| crystal | space group | system | theory | cubic forces at classical thermal displacements percent of harmonic | four phonon percent of heat carrying phonons scattering | tunnelling percent of conductivity |
|---|---|---|---|---|---|---|
| monoclinic Zr3O3N2 | Cm, No. 8 | evaluated at temperature T = 300 K | r2SCAN | 13 | 6 | 4 |
| tetragonal Ta2Se | P4/nmm, No. 129 | evaluated at temperature T = 300 K | r²SCAN+rVV10 | 14 | 5 | 1 |
| orthorhombic Mg2OSe | Pmmn, No. 59 | evaluated at temperature T = 300 K | r2SCAN | 15 | 8 | 4 |
| trigonal Mg2NiO3 | P-3m1, No. 164 | evaluated at temperature T = 600 K | r²SCAN+U | 21 | 13 | 5 |
| Cr2(PO4)I | P21/c | at 300 K | r²SCAN+U | 15 | 14 | 16 |
| rhombohedral MgTe | R-3m, No. 166 | evaluated at temperature T = 300 K | r²SCAN+rVV10 | 21 | 12 | 1 |
| double perovskite Sr2CoUO6 | - | evaluated at temperature T = 300 K | r²SCAN+U | 14 | 7 | 14 |
| triclinic CuU3O10 | P-1, No. 2 | evaluated at temperature T = 600 K | r2SCAN | 23 | 18 | 22 |
| monoclinic CaAl2O4 | P21/m, No. 11 | evaluated at temperature T = 300 K | r2SCAN | 11 | 4 | 3 |
| SrMn2(P2O7)2 | P-1 | at 300 K | r²SCAN+U | 14 | 19 | 15 |
| PdP2 | C2/c | at 600 K | r2SCAN | 19 | 13 | 0.00 |
| monoclinic BaTi2O5 | C2, No. 5 | evaluated at temperature T = 300 K | r2SCAN | 15 | 10 | 25 |
| monoclinic CrTiVSe4 | Cm, No. 8 | evaluated at temperature T = 300 K | r2SCAN | 18 | 4 | 2 |
| tetragonal Ga2Te3 | I41md, No. 109 | evaluated at temperature T = 300 K | r²SCAN+rVV10 | 20 | 21 | 6 |
| trigonal Pd3As2S8 | P-3m1, No. 164 | evaluated at temperature T = 300 K | r²SCAN+rVV10 | 18 | 9 | 3 |
| orthorhombic BaY2O4 | Cmcm, No. 63 | evaluated at temperature T = 300 K | r2SCAN | 15 | 6 | 5 |
| rhombohedral SrMn(SO4)2 | R-3, No. 148 | evaluated at temperature T = 300 K | r²SCAN+U | 13 | 17 | 22 |
| orthorhombic InGaSeS2 | Cmc21, No. 36 | evaluated at temperature T = 600 K | r²SCAN+rVV10 | 26 | 11 | 6 |
| trigonal NiInGaF6 | P312, No. 149 | evaluated at temperature T = 300 K | r²SCAN+U | 20 | 29 | 22 |
| orthorhombic Ti2Pd3 | Cmcm, No. 63 | evaluated at temperature T = 600 K | r2SCAN | 26 | 18 | 23 |
| pyrite-type PtAs2 | - | evaluated at temperature T = 600 K | r2SCAN | 16 | 5 | 1 |
| triclinic P2TeO7 | P-1, No. 2 | evaluated at temperature T = 600 K | r²SCAN+rVV10 | 18 | 31 | 44 |
| hexagonal Y3MnAlS7 | P63, No. 173 | evaluated at temperature T = 300 K | r2SCAN | 18 | 5 | 15 |
| orthorhombic SbO(AsO4) | P212121, No. 19 | evaluated at temperature T = 300 K | r2SCAN | 14 | 10 | 4 |
| orthorhombic CsLuCdTe3 | Cmcm, No. 63 | evaluated at temperature T = 300 K | r²SCAN+rVV10 | 22 | 13 | 6 |
| BaSeF | C2/m | at 300 K | r²SCAN+rVV10 | 22 | 11 | 4 |
| orthorhombic MgAlCrO4 | Imma, No. 74 | evaluated at temperature T = 300 K | r²SCAN+U | 13 | 2 | 1 |
| rhombohedral Ba3UVS6 | R-3c, No. 167 | evaluated at temperature T = 300 K | r²SCAN+rVV10 | 18 | 4 | 9 |
| monoclinic MnPS3 | C2/m, No. 12 | evaluated at temperature T = 300 K | r²SCAN+rVV10 | 16 | 8 | 3 |
| cubic Sn3As4 | P-43m, No. 215 | evaluated at temperature T = 600 K | r²SCAN+rVV10 | 25 | 16 | 2 |
| tetragonal BaLa2Sc2O7 | P42/mnm, No. 136 | evaluated at temperature T = 300 K | r2SCAN | 14 | 5 | 23 |
| BiIn2SbO8 | Cmmm | at 600 K | r2SCAN | 20 | 13 | 5 |